Computed values

Calculations on rhombohedral (AsF$_3$)(BF$_3$) (R3, no. 146) with r2SCAN+rVV10 yield a unit-cell volume (hexagonal axes) of 333.1 Å³, a number of atoms in the cell of 24 and a volume per atom of 13.88 Å³.

Calculations on L12 PdAu$_3$ with PBEsol yield a unit-cell volume of 65.26 Å³ and a number of atoms in the cell of 4.

Calculations on monoclinic V$_3$SiGe$_5$ (C2, no. 5) with PET-MAD-S 1.6 (machine-learned potential) yield a unit-cell volume of 251.5 Å³, a number of atoms in the cell of 18 and a volume per atom of 13.97 Å³.

Calculations on 3R-NbS2 (R3m) with r2SCAN+D3(BJ) yield a volume of the unit cell (hexagonal axes, 9 atoms) of 174.9 Å³.

Calculations on rhombohedral KLuS$_2$ (potassium lutetium sulfide) (R$\bar{3}$m, no. 166) with PET-OMat-S+D3(BJ) (machine-learned potential) yield a volume of the conventional unit cell (hexagonal axes) of 288.4 Å³, a number of formula units Z of 3 and a volume per atom of 24.03 Å³.

With PBEsol, we obtain for BaPdSi2Ge (Fmm2) a conventional cell volume (Z = 4) of 399.2 Å³.

With PET-OMAD-S (machine-learned potential), we obtain for orthorhombic CsCNS (Pnma, no. 62) a volume of the unit cell (16 atoms) of 411.1 Å³ and a volume per atom of 25.69 Å³.

Calculations on hexagonal HfTiN$_2$ (P6$_3$/mmc, no. 194) with r²SCAN yield a unit cell volume of 84.16 Å³ and a number of formula units Z of 2.

Calculations on orthorhombic W$_3$Cu (Immm, no. 71) with PET-OMat-S (machine-learned potential) yield a unit cell volume (8 atoms) of 122.5 Å³ and a volume per atom of 15.32 Å³.

Calculations on tetragonal LiCd$_2$AlTe$_4$ (I$\bar{4}$2m, no. 121) with PBE0 yield a unit cell volume (Z = 2) of 521.0 Å³.

Calculations on tetragonal ZnSnP$_2$ (zinc tin phosphide) (P$\bar{4}$m2, no. 115) with PBE yield a unit cell volume of 92.83 Å³ and a number of atoms in the cell of 4.

With PBEsol, we obtain for Ir4MgZnAl2 (I4/mmm) a unit-cell volume of 217.6 Å³, a number of formula units Z of 2 and a volume per atom of 13.60 Å³.

With r²SCAN, we obtain for TaVW5Re (R3m) a conventional cell volume (hexagonal axes) of 374.6 Å³ and a number of formula units Z of 3.

With r²SCAN, we obtain for triclinic RbSnTe$_2$S (P$\bar{1}$, no. 2) a unit cell volume (10 atoms) of 375.2 Å³.

Calculations on hexagonal ZrSiC$_2$ (P6$_3$mc, no. 186) with PET-OMAD-S (machine-learned potential) yield a unit cell volume (8 atoms) of 105.9 Å³ and a volume per atom of 13.24 Å³.

Calculations on monoclinic C$_{26}$H$_{12}$Br$_4$FeO$_2$S$_{12}$ (C2/c, no. 15) with rVV10 yield a unit cell volume of 3401 Å³ and a number of formula units Z of 4.

Calculations on monoclinic Mn$_3$FeGe$_2$ (Cm, no. 8) with r²SCAN yield a unit-cell volume (Z = 2) of 164.5 Å³.

With LDA, we obtain for orthorhombic MgCo$_2$P$_2$ (Fmmm, no. 69) a volume of the unit cell (Z = 4) of 244.6 Å³.

With rVV10, we obtain for H (I4/mmm) (remark: doubtful: two programs disagree under rVV10) a unit-cell volume (4 atoms) of 42.83 Å³.

Calculations on tetragonal Hg$_2$GeTe$_4$ (I$\bar{4}$2m, no. 121) with r2SCAN+rVV10 yield a unit cell volume of 477.1 Å³ and a number of atoms in the cell of 14.

Calculations on hexagonal Rb$_2$KAg$_9$Au$_6$ (P6/mmm, no. 191) with r²SCAN yield a volume of the conventional unit cell of 399.6 Å³ and a number of atoms in the cell of 18.

Calculations on orthorhombic Ni$_3$Cu (Pmm2, no. 25) with r²SCAN yield a unit cell volume (Z = 1) of 42.96 Å³ and a volume per atom of 10.74 Å³.

Calculations on LiGaO2 (Pna21) with HSE06 yield a unit-cell volume of 172.5 Å³ and a number of formula units Z of 4.

With HSE06, we obtain for rhombohedral Zr$_2$VRe (R$\bar{3}$m, no. 166) a volume of the conventional unit cell (hexagonal axes, Z = 3) of 220.7 Å³.